crystal  symmetry  functional  result
InScAg2S4  I-4, No. 82  GGA-PBEsol  conventional cell volume (Z = 2) 376.4 Å³; volume per atom 23.53 Å³
NiCo3Fe4  Im-3m, No. 229  r²SCAN  cell volume 181.9 Å³; number of formula units Z 2
AlNi12V3  P-6m2, No. 187  r²SCAN  cell volume 174.1 Å³; number of formula units Z 1; volume per atom 10.88 Å³
Pb2Hg4Se3S3  P1  r²SCAN  volume of the unit cell 354.3 Å³; number of formula units Z 1
BaSbO3  Fm-3m, No. 225  r²SCAN  cell volume V 610.8 Å³; number of atoms in the cell 40
MgPd2Bi  P4/mmm  r²SCAN  volume of the conventional unit cell 73.80 Å³; number of formula units Z 1
NaBa3IrO6  R-3c  r²SCAN  unit cell volume (hexagonal axes) 1060 Å³; number of formula units Z 6; volume per atom 16.06 Å³
Sb2TeSe2  R3m, No. 160  HSE06+D3  unit cell volume (hexagonal axes, 15 atoms) 403.6 Å³
CsTe4  P21/c, No. 14  r²SCAN+rVV10  unit cell volume 810.6 Å³; number of atoms in the cell 20; volume per atom 40.53 Å³
Co4MgO8  C2/m, No. 12  r²SCAN+U  unit-cell volume (26 atoms) 252.7 Å³
pyrochlore SnPbO3  -  rev-vdW-DF2  cell volume 1224 Å³; number of formula units Z 16; volume per atom 15.30 Å³
VZrBa2O6  P4/mmm, No. 123  PET-OMat-S (machine-learned potential)  cell volume V (Z = 1) 140.0 Å³
TaIrCoAl  R3m  HISS  unit-cell volume (hexagonal axes, 12 atoms) 171.1 Å³; volume per atom 14.25 Å³
PbSi3  C2/m, No. 12  r²SCAN  conventional cell volume 389.4 Å³; number of atoms in the cell 16
N2H8PaF7  P21/c, No. 14  r²SCAN+rVV10  volume of the unit cell 646.6 Å³; number of atoms in the cell 72; volume per atom 8.980 Å³
inverse spinel SnMg2O4  Imma, No. 74  r²SCAN  conventional cell volume 322.6 Å³; number of atoms in the cell 28
NiVNaAs2  I-4m2, No. 119  MACE-MPA-0 (machine-learned potential)  volume of the conventional unit cell 186.7 Å³; number of atoms in the cell 10; volume per atom 18.67 Å³
C3H12GaN  R3m, No. 160  r²SCAN+D3(BJ)  cell volume (hexagonal axes) 468.8 Å³; number of formula units Z 3
NiCrF6  R-3  HSE  cell volume (hexagonal axes, 24 atoms) 294.2 Å³
PtCs2Br3Cl  Amm2, No. 38  r²SCAN+rVV10  cell volume 545.4 Å³; number of atoms in the cell 14
A15 Ta  -  MACE-MPA-0 (machine-learned potential)  cell volume V (8 atoms) 149.5 Å³
zinc blende HgS  -  GGA-PBEsol  volume of the conventional unit cell (8 atoms) 204.7 Å³; volume per atom 25.59 Å³
AgCoO2  R-3m  r²SCAN+U  unit cell volume (hexagonal axes) 124.0 Å³; number of formula units Z 3
Ti3O5  Cmcm, No. 63  GGA-PBEsol  volume of the unit cell (Z = 4) 362.7 Å³